DFT results

monoclinic Mo1 O6 U1 (space group P21/c) by r2SCAN+rVV10 -> magnetic moment per formula unit 0.00 μB
monoclinic Li3 O6 Sb1 V2 (space group C2/m) by r2SCAN meta-GGA (remark: another spin order may be lower) -> magnetic moment per formula unit 4.00 μB